First-principles data

Ni6InP (No. 166) by r2SCAN → E above hull 114 meV atom⁻¹, E_coh 4.39 eV/atom, DOS(EF) 0.78 per eV per atom, bare linear specific-heat coefficient γb 14.64 mJ/(mol K²), volumetric mass density 8.91 g/cm^3
LaIr4Si2 (No. 136) by r2SCAN → E above hull 95 meV atom⁻¹, E_coh 6.77 eV/atom, DOS(EF) 0.46 per eV per atom, bare linear specific-heat coefficient γb 7.56 mJ/(mol K²), volumetric mass density 14.06 g/cm^3, formation energy with SOC -0.793 eV/atom
La7GaBi2N2 (No. 139) by r2SCAN+rVV10 → E above hull 19 meV atom⁻¹, E_coh 5.07 eV/atom, DOS(EF) 0.65 per eV per atom, bare linear specific-heat coefficient γb 18.5 mJ/(mol K²), volumetric mass density 7.33 g/cm^3, formation energy with SOC -1.119 eV/atom
Na5CeO5 (No. 12) by r2SCAN → E above hull 33 meV atom⁻¹, E_coh 4.15 eV/atom, DOS(EF) 0.50 per eV per atom, bare linear specific-heat coefficient γb 13.1 mJ/(mol K²), volumetric mass density 3.49 g/cm^3